Simulation summary

compound  symmetry  method  total magnetic moment [μB/formula unit]
La8CoNi2Ru  P2/m  r2SCAN  0.00
Ti3Mo2Al3  Pn-3m  PBE  0.00